Computed values

AgF2 (Immm) was studied in LDA, where its volume of the conventional unit cell (6 atoms) equals 77.70 Å³.

antiperovskite FLi3Se was studied in SevenNet-l3i5 (machine-learned potential), where its volume of the conventional unit cell (5 atoms) equals 64.92 Å³.

NdRu2Si2 (I4/mmm) was studied in PBE, where its volume of the conventional unit cell (Z = 2) equals 174.6 Å³.

Si was studied in PBE, where its volume of the conventional unit cell (8 atoms) equals 163.4 Å³.

Within PBEsol, NaSe2Y (R-3m) is found to have a volume of the conventional unit cell (hexagonal axes) of 299.5 Å³ and a number of formula units Z of 3.

Pd2SbSc (P63/mmc) was studied in PBEsol, where its volume of the conventional unit cell (8 atoms) equals 145.5 Å³.

Cu4GdIn (F-43m) was studied in BEEF-vdW, where its volume of the conventional unit cell equals 397.1 Å³, its number of formula units Z equals 4 and its volume per atom equals 16.55 Å³.

InTi3 (Fmmm) was studied in HISS, where its volume of the conventional unit cell equals 284.2 Å³, its number of atoms in the cell equals 16 and its volume per atom equals 17.76 Å³.

Within PBE, Mg2O3Zn (Immm) is found to have a volume of the conventional unit cell of 117.5 Å³ and a number of atoms in the cell of 12.

S8Si3Sn (Pmmm) was studied in MACE-MPA-0 (machine-learned potential), where its volume of the conventional unit cell equals 239.7 Å³ and its number of formula units Z equals 1.

Within r2SCAN+rVV10, InBS3 (C2/c) is found to have a volume of the conventional unit cell (Z = 8) of 783.2 Å³ and a volume per atom of 19.58 Å³.

Within SCAN, AgCl6FrKSc (F-43m) is found to have a volume of the conventional unit cell of 1121 Å³, a number of atoms in the cell of 40 and a volume per atom of 28.04 Å³.

Within PBE, β-NTa2 is found to have a volume of the conventional unit cell of 121.4 Å³, a number of formula units Z of 3 and a volume per atom of 13.49 Å³.

Within r2SCAN+rVV10, Tl2BrF (R-3m) is found to have a volume of the conventional unit cell (hexagonal axes) of 325.7 Å³, a number of formula units Z of 3 and a volume per atom of 27.14 Å³.

Within r2SCAN+rVV10, InIr2Y2 (Immm) is found to have a volume of the conventional unit cell (Z = 2) of 212.3 Å³ and a volume per atom of 21.23 Å³.

O4WY (Cmmm) was studied in r2SCAN+U, where its volume of the conventional unit cell equals 156.8 Å³ and its number of formula units Z equals 2.